According to r2SCAN+D3(BJ)-ATM, YBS3 (C2/m, #12) ((001) biaxial strain, ε = +0.75%) has a mean atomic volume of 18.1 Å^3/atom.

At the WC level, the (100) surface of silver indium gallium telluride (Ag2InGaTe4) (I-42m, #121) (t_film = 12.5 Å) (remark: doubtful: it includes the strain energy of another functional's geometry) shows a surface energy per unit area of 0.51 J/m^2.